r2SCAN meta-GGA run on ordered Ga₀.₅Al₀.₅P (C2/m, monoclinic), pressurized to 1 GPa finished: maximum first-shell bond length around gallium = 2.502 Å, (V − V_0)/V_0 = -1.204 %
r2SCAN meta-GGA run on Tl₃GaAlSb₅ (Imm2, orthorhombic), -1.6% biaxial strain parallel to (010) finished: maximum first-shell bond length around gallium = 2.703 Å, strain component in the direction normal to (010) = 1.194 %